Calculated properties

According to r²SCAN, Ru2MgY2 [Immm] has a largest spin moment within a sphere of 0.42 μB. According to r²SCAN, ZnScGaO4 [Imma] (at 300 K) has a frequency below which heat is carried (50%) of 67 cm-1 and a frequency below which heat is carried (90%) of 181 cm-1. At the r2SCAN+rVV10 with HSE06 band edges level, the point defect V_Si in GeSi2As3 [C2/m] (most favourable growth environment for this defect, position 4i, (x, y, z) = (0.26, 0, 0.71)) (remark: further charges may be stable) shows a formation energy with Fermi level in mid gap of 1.84 eV. At the r2SCAN shifted to the HSE06 gap + SOC level, SrBi2HfO6 [R3] shows a refractive index at long wavelengths of 2.26, an electronic permittivity of 5.12, a refractive index at 589 nm of 2.37, a birefringence at long wavelengths of 0.063, a birefringence at 589 nm of 0.083 and a Abbe number of 15. According to r²SCAN, Sn3CuLa3 [C2/m] has an energy of formation of -0.78 eV per atom. At the r²SCAN level, the point defect Si_Ga (site 1 of 2) in GaCs3P2 [P21/c] (on 1 of 8 sublattice sites) shows a lattice constant a of 11.22 Å, a lattice constant b of 8.754 Å, a lattice constant c of 19.03 Å, a mean distance from the doped site to its 3 nearest neighbours of 2.243 Å and a change in volume per atom of -0.209 %. At the HSE06 level, BaSr [Pm-3m] shows a theoretical band gap of 0.00 eV. At the r2SCAN + SOC level, YbZn2Sb2 [P-3m1] (remark: The undoped crystal's own electrons and holes change the coefficient by 10 μV/K or more up to 10²¹ per cm³ at 300 K, up to 10²¹ at 600 K and up to 10²¹ at 900 K, and the second set's often at heavier doping and lower temperature too. Those values, of which some even have their sign reversed, hang on the overlap, and on giving electrons and holes the same relaxation time. r2SCAN can close a real gap) shows a undoped Seebeck coefficient (300 K) of -46 μV/K, a undoped Seebeck coefficient (600 K) of -63 μV/K and a undoped Seebeck coefficient (900 K) of -70 μV/K.